Formula, Symmetry, Method, Remark, Total magnetic moment per formula unit [μ_B]
YCu₄Ga, "Cmmm, no. 65", DFT (r2SCAN), -, 0.00
CrOCl, "P2/c, no. 13", DFT (LDA), -, 0.00
LaCrOTe₂, "Pnma, no. 62", DFT (r2SCAN), -, 0.00
FeCo₄Ni₇, "P4/mmm, no. 123", DFT (r2SCAN), -, 15.49
Cu₃PS₄, "I4̄2m, no. 121", r2SCAN+rVV10, -, 0.00
PdSn3O8, Cmmm, hybrid DFT (HSE06), -, 0.00
FrPaO₃, "Pm3̄m, no. 221", r2SCAN+rVV10, -, 0.00
MoNi₅Pt₆, "Immm, no. 71", DFT (r2SCAN), -, 1.95
MnFeAlO₄, "Imma, no. 74", DFT (r2SCAN), -, 0.00
Co4Al3Ge, P4/mmm, AM05, another spin order may be lower, 1.15
MnCoGe, P63mc, DFT (r2SCAN), the magnetic order is undecided, 0.00
CuNbO₃, "R3c, no. 161", r2SCAN+U, -, 0.00